La4Co3FeO12 (P-1); r2SCAN+U; effective hole mass along the crystallographic c axis: 0.57 mₑ; m*_h (5° off [1−10]): 1.4 mₑ; m*_h (6° off [110]): 1.9 mₑ
TaCoSi (Pnma), conduction electrons; HSE06 with spin–orbit coupling; thermopower at 600 K for a doping level of 1e+18 cm⁻³: 5 μV K⁻¹; thermopower at 600 K for a doping level of 1e+19 cm⁻³: 5 μV K⁻¹; thermopower at 600 K for a doping level of 1e+20 cm⁻³: 3 μV K⁻¹; thermopower at 600 K for a doping level of 1e+21 cm⁻³: -19 μV K⁻¹
Pb2Zn2STe2Se (Pm); PET-OMAD-S (machine-learned potential); lowest zone-centre optic mode frequency (negative when imaginary): 25.59 cm-1
Ge/Si1−xGex (x = 0.34375) heterostructure, coherently strained to (001)-oriented Si0.3125Ge0.6875; HSE06 with spin–orbit coupling; conduction band offset (second layer relative to the first layer): -0.421 eV; valence band offset (first layer relative to the second layer): 0.519 eV; computed bandgap of the first layer: 0.699 eV; computed bandgap of the second layer: 0.798 eV
MnNi3Rh4 (Pmma); r2SCAN; 3d-projected local density of states at the Fermi level per eV per manganese atom: 0.42; 3d-projected local density of states at the Fermi level per eV per nickel atom: 1.09; 4d-projected local density of states at the Fermi level per eV per rhodium atom: 0.98
F-43m CuBr(110) on Fd-3m Si(110), fit 3; r2SCAN+rVV10 with HSE06 band edges; valence band offset (film relative to the substrate): -0.691 eV; conduction band offset (film relative to the substrate): 0.381 eV
Y3B2 (R-3m); HSE06+D3(BJ); lowest zone-centre optic mode frequency (negative when imaginary): 57.80 cm-1
Zr2ON2 (P1); r2SCAN; shear modulus G: 98.7 GPa; Young's modulus: 256 GPa; Poisson's coefficient ν: 0.30; volumetric mass density: 5.76 g/cc; bulk modulus: 212 GPa; universal elastic anisotropy index: 0.02
Re(0001) deposited on LaGaO3(120); r2SCAN+rVV10 with HSE06 band edges (remark: the interface didn't stay intact); n-SBH: 2.25 eV
Sr5(PO4)3Cl (P63/m); r2SCAN with spin–orbit coupling; SOC-induced valence-band spin splitting: 0.00 meV; spin-splitting parameter α of the valence band: 0.00 eV Å; spin-splitting energy ΔE (CB): 0.00 meV; conduction-band spin-splitting coefficient α: 0.00 eV Å
Mg2Cu3SbO6 (R-3c); r2SCAN; volume per atom: 12 Å³ per atom
WO(P2O7) (C2/m), interstitial oxygen; r2SCAN+rVV10 with HSE06 band edges; zero-phonon line for electron capture in charge state +1: 2.36 eV; lattice relaxation energy for electron capture by the +1 charge state: 1.32 eV; average phonon energy ⟨ħω⟩ for electron trapping at a defect of charge +1: 87 meV; Huang–Rhys factor (lower bound) for electron capture in the +1 charge state: 15.1; emission maximum assuming radiative electron capture by a center of charge +1: 1.04 eV
CaCu2Sn2 (C2/m), (100) surface, ending in Ca over Sn and, on the other side, ending in Sn over Cu; r2SCAN; average surface energy of the two slab faces: 0.80 J/m²; mean tensile surface stress averaged over in-plane directions: -0.7 N/m
PmZn3P3 (P63/mmc); HSE06 (remark: 4f levels left out); computed direct band gap: 1.74 eV
BaGa4Sn12 (Im-3); r2SCAN; bulk modulus: 49 GPa
C12H12MnN10O2 (P21/c); r2SCAN+rVV10; magnetic moment: 0.0 μB/atom
NbPtAu (Cmcm); r2SCAN; 400–700 nm absorption cross section per volume of a sphere in water in the small-particle limit: 13 μm²/μm³; 700–1350 nm absorption cross section per volume of a sphere in water in the small-particle limit: 3.8 μm²/μm³
La5Ag2Zn (I4/mcm), neutral La-on-Ag antisite, 32-atom cell; HSE06; electronic DOS in a window of about ±0.4 eV centered on the Fermi energy: 0.871 states/eV per atom
CaPb3Ge2O8 (C2), uniaxially strained by +1% along [010], zero transverse strain; r2SCAN (remark: doubtful); hole effective mass m_h* harmonically averaged over directions: 1.647 mₑ
CeMn2SnO6 (R3); HSE06; computed E_gap: 2.5 eV
vivianite (Fe3(PO4)2·8H2O); r2SCAN+U+rVV10; square root of the a-axis mean-square displacement of Fe at 298 K: 0.091 Å; r.m.s. amplitude of vibration of iron parallel to the b axis at 298 K: 0.096 Å; root-mean-square displacement of iron along the c axis at 298 K: 0.088 Å; square root of the a-axis mean-square displacement of H at 298 K: 0.181 Å; r.m.s. amplitude of vibration of hydrogen parallel to the b axis at 298 K: 0.178 Å; root-mean-square displacement of hydrogen along the c axis at 298 K: 0.157 Å
AgInSiSe4 (I-4); r2SCAN-L; volume per atom: 26 Å³ per atom
pyrochlore Y2Ir2O7, pair of Ir_Y and Y_Ir antisite defects, charge: 0; r2SCAN; energy required to interchange two atoms on nearby lattice sites: 3.24 eV
Ba3Tb2IrO9 (P-3m1); r2SCAN (remark: 4f levels left out); computed E_gap: 0.9 eV